Compound, Symmetry, Method, Bulk modulus K [GPa], measured
Zn4P6N12S, I-43m, DFT-r2SCAN, 165, -
Y2Pd3Sn5, Cmc2_1, DFT-r2SCAN, 91, -
GaAl3O6, R3, DFT-r2SCAN, 251, -
MgMn2(PO4)2, P2_1/c, r2SCAN+U, 89, -
Pa2AsS, P4/mmm, DFT-r2SCAN, 121, -
LaNiRhP2, P4/nmm, DFT-r2SCAN, 151, -
ScCrRu4Ga2, P4/mmm, DFT-r2SCAN, 221, -
Ir2Te5, Pbcn, r2SCAN+rVV10, 94, -
MgZnHg4S2Se4, Cm, PET-OMat-S (machine-learned potential), 47, -
terbium hexaboride, Pm-3m, DFT-r2SCAN, 182, "bulk modulus 205 GPa (200 K, from elastic constants)"
MgRhP, Pnma, r2SCAN+rVV10, 149, -
CaB2TeO6, R-3, DFT-r2SCAN, 117, -
CuScSeS, P3m1, DFT-r2SCAN, 83, -
moskvinite KNa2YSi6O15, -, DFT-r2SCAN, 67, -
Ag2Zn5Al, I4/mmm, MACE-MPA-0 (machine-learned potential), 73, -
Zr3Pt3ZnIn2, Amm2, DFT-r2SCAN, 150, -
V4CrCo, P4/mmm, DFT-r2SCAN, 168, -
Ru2NbSi, P4/mmm, DFT-r2SCAN, 267, -
Mg2WRh3, P4/mmm, DFT-PBEsol, 159, -
Hf3TaN, Pm-3m, DFT-r2SCAN, 176, -
LiZrIn6, P4/mmm, PET-MAD-S 1.6 (machine-learned potential), 58, -
AgPt, P4/nmm, DFT-r2SCAN, 169, -
NdCo2As2, I4/mmm, DFT-r2SCAN, 116, -
ordered Hg0.5Zn0.5Se, I-42d, DFT-r2SCAN, 57, -